According to r2SCAN + spin-orbit coupling, Mn(SO₂)₂(AsF₆)₂ in Fdd2 has an E_MCA of 0.0086 meV per magnetic atom.
At the r2SCAN + spin-orbit coupling level, D019 Fe₃Ga in P6₃/mmc shows an E_MCA of -0.056 meV per magnetic atom and a spin contribution to the magnetization of 1.78 T.
According to r2SCAN + spin-orbit coupling, Sc2Mn2GeSiC in Cm has an E_MCA of 0.028 meV per magnetic atom.
At the r2SCAN + spin-orbit coupling level, Ba4Sb2N in I4/mmm shows an E_MCA of 0.085 meV per magnetic atom.
According to r2SCAN + spin-orbit coupling, V6MnFe5 in Immm has an E_MCA of 0.0005 meV per magnetic atom and a spin contribution to the magnetization of 0.31 T.
According to r2SCAN + spin-orbit coupling, Y₂FeIrSi₂ in P4̄m2 has an E_MCA of 0.11 meV per magnetic atom.
According to r2SCAN + spin-orbit coupling, Ac₃Al₂CrO₉ in P3̄m1 has an E_MCA of 0.0048 meV per magnetic atom.